Within r²SCAN, Sc6Co5Ni (Cmmm) is found to have an energy above hull of 0.0 meV/atom, a cohesive energy of 4.70 eV/atom, a states at Fermi level of 0.35 per eV per atom, an unenhanced Sommerfeld coefficient of 10.0 mJ/(mol K²) and a density of 5.54 g/cm³. Within r²SCAN, Ga3Zr5 (P63/mcm) is found to have a vibrational entropy (50 K) of 27.2 J/(mol K), a vibrational entropy (100 K) of 96.0 J/(mol K), a vibrational entropy (200 K) of 208.0 J/(mol K), a vibrational entropy (298 K) of 281.6 J/(mol K), a vibrational entropy (600 K) of 417.6 J/(mol K) and a vibrational entropy (1000 K) of 519.2 J/(mol K). Zr6In2Al (P-62m) was studied in r²SCAN, where its energy above hull equals 79 meV/atom, its cohesive energy equals 5.02 eV/atom, its states at Fermi level equals 0.95 per eV per atom, its unenhanced Sommerfeld coefficient equals 20.16 mJ/(mol K²) and its density equals 6.58 g/cm³. La2CuPN (P21/m) was studied in r²SCAN, where its energy above hull equals 97 meV/atom, its cohesive energy equals 5.23 eV/atom, its states at Fermi level equals 0.43 per eV per atom, its unenhanced Sommerfeld coefficient equals 5.05 mJ/(mol K²) and its density equals 6.40 g/cm³. Ta2MgN4 (I-42d) was studied in PET-MAD, harmonic, at constant volume, on a structure that the potential relaxed and DFT didn't, where its harmonic heat capacity at 298 K by a learned potential equals 126.7 J/(mol K). Within r²SCAN, Sr2Nb5O9 (P4/mmm) is found to have an energy above hull of 17 meV/atom, a cohesive energy of 6.62 eV/atom, a states at Fermi level of 0.15 per eV per atom, an unenhanced Sommerfeld coefficient of 5.4 mJ/(mol K²) and a density of 6.28 g/cm³. Cu5Au5Zn2 (C2/m) was studied in r²SCAN, where its energy above hull equals 14 meV/atom, its cohesive energy equals 3.40 eV/atom, its states at Fermi level equals 0.27 per eV per atom, its unenhanced Sommerfeld coefficient equals 7.7 mJ/(mol K²), its density equals 13.76 g/cm³ and its formation energy with spin-orbit coupling equals -0.113 eV/atom. Within r²SCAN, Sc6NiSe5 (C2/m) is found to have an energy above hull of 0.0 meV/atom, a cohesive energy of 5.08 eV/atom, a states at Fermi level of 0.23 per eV per atom, an unenhanced Sommerfeld coefficient of 6.6 mJ/(mol K²) and a density of 4.90 g/cm³. CuAuLaCa (F-43m) was studied in GGA-PBEsol, where its lowest optical phonon at the zone centre (negative if imaginary) equals 53.89 cm⁻¹, its mean linear thermal expansion coefficient at 300 K equals 14.75 10⁻⁶/K, its mean Grüneisen parameter at 300 K equals 1.559, its heat capacity at constant pressure at 300 K equals 101.56 J/(mol K) and its entropy at 298.15 K equals 191.76 J/(mol K). Within r²SCAN, Zn7La (Immm) is found to have an energy above hull of 46 meV/atom, a cohesive energy of 2.05 eV/atom, a states at Fermi level of 0.34 per eV per atom, an unenhanced Sommerfeld coefficient of 6.40 mJ/(mol K²) and a density of 7.06 g/cm³. Within r²SCAN, InNi4 (I4/m) is found to have an energy above hull of 86 meV/atom, a cohesive energy of 4.21 eV/atom, a states at Fermi level of 1.00 per eV per atom, an unenhanced Sommerfeld coefficient of 11.75 mJ/(mol K²) and a density of 9.47 g/cm³. Within r2SCAN+rVV10, Np3MnK4Te8 (R-3m) is found to have a cohesive energy of 3.87 eV/atom, a states at Fermi level of 0.15 per eV per atom, an unenhanced Sommerfeld coefficient of 5.6 mJ/(mol K²), a density of 5.72 g/cm³ and a formation energy with spin-orbit coupling of -1.218 eV/atom. Within r²SCAN, Al2Co9V (P4/mmm) is found to have an energy above hull of 120 meV/atom, a cohesive energy of 4.65 eV/atom, a states at Fermi level of 0.71 per eV per atom, an unenhanced Sommerfeld coefficient of 20.0 mJ/(mol K²) and a density of 7.75 g/cm³. Within r²SCAN, Zn6Mg5 (Cmmm) is found to have an energy above hull of 39 meV/atom, a cohesive energy of 1.68 eV/atom, a states at Fermi level of 0.25 per eV per atom, an unenhanced Sommerfeld coefficient of 6.5 mJ/(mol K²) and a density of 4.45 g/cm³. PtFe4Cr (F-43m) was studied in r²SCAN, where its energy above hull equals 93 meV/atom, its cohesive energy equals 4.71 eV/atom, its states at Fermi level equals 0.51 per eV per atom, its unenhanced Sommerfeld coefficient equals 7.20 mJ/(mol K²), its density equals 10.12 g/cm³ and its formation energy with spin-orbit coupling equals -0.071 eV/atom. Within r²SCAN, SnHgCu2TeS3 (Cm) is found to have an isochoric heat capacity (50 K) of 76.0 J/(mol K), an isochoric heat capacity (100 K) of 131.2 J/(mol K), an isochoric heat capacity (200 K) of 175.2 J/(mol K), an isochoric heat capacity (298 K) of 187.2 J/(mol K), an isochoric heat capacity (600 K) of 196.8 J/(mol K) and an isochoric heat capacity (1000 K) of 198.4 J/(mol K). Ba2GdCmO6 (Fm-3m) was studied in r²SCAN, where its energy above hull equals 34 meV/atom, its cohesive energy equals 5.92 eV/atom, its states at Fermi level equals 0.16 per eV per atom, its unenhanced Sommerfeld coefficient equals 0.45 ×10⁻⁴ k_B/K per atom, its density equals 7.67 g/cm³ and its net moment equals 0.00 μB per formula unit. IrRuFeW (Pmmm) was studied in r²SCAN, where its energy above hull equals 142 meV/atom, its cohesive energy equals 6.58 eV/atom, its states at Fermi level equals 0.60 per eV per atom, its unenhanced Sommerfeld coefficient equals 5.68 mJ/(mol K²), its density equals 16 g/cm³ and its formation energy with spin-orbit coupling equals -0.063 eV/atom. Within r2SCAN, quasi-harmonic to first order, at constant pressure, with the electrons' part, if any, Be2ZnTe3 (Cc) is found to have a heat capacity at constant pressure at 300 K by r2SCAN of 133.2 J/(mol K). Within first-order quasi-harmonic phonons in HSE06 (with r2SCAN's k-mesh correction), Sc3SeS2 (P-3m1) is found to have a mean linear thermal expansion at 300 K by HSE06 of 14.6 10⁻⁶/K, a mean linear thermal expansion from 300 to 1000 K by HSE06 of 15.6 10⁻⁶/K, a mean Grüneisen parameter at 300 K by HSE06 of 2.08, a thermal pressure coefficient at 300 K by HSE06 of 4.34 MPa/K, a Reuss bulk modulus at 300 K by HSE06 of 95.6 GPa and a heat capacity at constant pressure at 300 K by HSE06 of 142.8 J/(mol K). K3Zn2F9 (P-3m1) was studied in r²SCAN, where its energy above hull equals 37 meV/atom, its cohesive energy equals 3.40 eV/atom, its states at Fermi level equals 0.35 per eV per atom, its unenhanced Sommerfeld coefficient equals 11.5 mJ/(mol K²) and its density equals 3.50 g/cm³. Within r²SCAN, Bi2AlTi6 (P-62m) is found to have an energy above hull of 35 meV/atom, a cohesive energy of 4.28 eV/atom, a states at Fermi level of 0.25 per eV per atom, an unenhanced Sommerfeld coefficient of 5.31 mJ/(mol K²), a density of 7.04 g/cm³ and a formation energy with spin-orbit coupling of -0.230 eV/atom. AuCoBa2N (P4/mmm) ((001) plane strained biaxially by -0.5%) was studied in PBEsol+DMFT, where its electronic heat capacity coefficient γ equals 27.315 mJ/(mol K²). LaZnIn3 (I-4m2) was studied in r²SCAN, where its energy above hull equals 102 meV/atom, its cohesive energy equals 2.92 eV/atom, its states at Fermi level equals 0.28 per eV per atom, its unenhanced Sommerfeld coefficient equals 3.30 mJ/(mol K²) and its density equals 7.16 g/cm³. Ga2Sr3Ge2 (Immm) was studied in r²SCAN, where its energy above hull equals 0.0 meV/atom, its cohesive energy equals 3.39 eV/atom, its states at Fermi level equals 0.26 per eV per atom, its unenhanced Sommerfeld coefficient equals 4.27 mJ/(mol K²) and its density equals 4.73 g/cm³. Within r²SCAN, RhRuMg2As2 (Ibam) is found to have an energy above hull of 83 meV/atom, a cohesive energy of 4.02 eV/atom, a states at Fermi level of 0.43 per eV per atom, an unenhanced Sommerfeld coefficient of 6.06 mJ/(mol K²) and a density of 6.58 g/cm³. Ca2ThF6 (P63/mmc) was studied in r2SCAN+rVV10, harmonic, at constant volume, where its harmonic heat capacity at 298 K by r2SCAN equals 198.9 J/(mol K). RhLaSi2 (Cmcm) was studied in PBEsol+DMFT, where its electronic heat capacity coefficient γ equals 5.232 mJ/(mol K²). Within r2SCAN, harmonic, at constant volume, Nb2Se (C2/m) is found to have a harmonic heat capacity at 298 K by r2SCAN of 70.5 J/(mol K). L12 Co3Ta ((111) plane strained biaxially by +0.8%) was studied in PBEsol+DMFT, where its electronic heat capacity coefficient γ equals 11.636 mJ/(mol K²). Within PBEsol+DMFT, WNb4CN4 (P-6m2) is found to have an electronic heat capacity coefficient γ of 7.36 mJ/(mol K²). Pt2CuAl (P4/mmm) was studied in GGA-PBEsol, where its lowest optical phonon at the zone centre (negative if imaginary) equals 99.17 cm⁻¹, its mean linear thermal expansion coefficient at 300 K equals 9.757 10⁻⁶/K, its mean Grüneisen parameter at 300 K equals 2.267, its heat capacity at constant pressure at 300 K equals 95.96 J/(mol K) and its entropy at 298.15 K equals 135.36 J/(mol K).